GeSi₂N₄ (R3̄) by r²SCAN → M_tot 0.00 μB per formula unit
TiRuO₄ (P4̄2₁m) by r²SCAN → M_tot 0.00 μB per formula unit
GdFeCoSi2 (I-4m2) by r²SCAN → M_tot 6.93 μB per formula unit
CrVO4-type VPO₄ (Cmcm) by r²SCAN → M_tot 0.00 μB per formula unit
Ti₃Cu₃Sb₄ (P3̄m1) by r2SCAN+rVV10 → M_tot 0.00 μB per formula unit
Ba₂H₆CoO₆ (P2₁/c) by r²SCAN (remark: other calculations of this phase find no net moment) → M_tot 3.0 μB per formula unit
MnFe₇B₄ (Cmm2) by GGA-PBE (remark: another spin order may be lower) → M_tot 11.98 μB per formula unit
MgMnSi₂O₆ (C2/c) by PBE+U → M_tot 0.00 μB per formula unit
fct FePt by GGA-PBEsol → M_tot 3.19 μB per formula unit
Li₂Hg₃S₄ (P1̄) by r2SCAN+rVV10 → M_tot 0.00 μB per formula unit
CdInGaTe₄ (I4̄) by r2SCAN+rVV10 → M_tot 0.00 μB per formula unit
Cu3(AsO4)2 (P-1) by r²SCAN → M_tot 0.00 μB per formula unit